Crystal  Symmetry  Case  Functional  Result
orthorhombic Sr2RhIr intermetallic  No. 38  -  r²SCAN  free-carrier plasma energy without interband screening 3.23 eV; lowest principal unscreened plasma frequency 2.61 eV; lowest plasmon excitation energy 8.82 eV; opaque-surface solar absorptance α_sol 57 %; hyperbolic window width 0.00 eV
Cu4In3AlSe8  P1  at 300 K  r²SCAN  grain-interior phonon thermal conductivity parallel to a at 100 nm grain size 1.9 W/m·K; phonon thermal conductivity in the b direction inside one 100 nm grain 2.0 W/m·K; κL ∥ c (within one 100 nm grain) 1.9 W/m·K
triclinic TlCu2OsCl8 (thallium copper osmium chloride)  No. 2  -  r²SCAN+U+rVV10  atomic volume 24 Å3/atom
orthorhombic Sr2Fe4GeP3  No. 38  -  r²SCAN  atomic volume 17 Å3/atom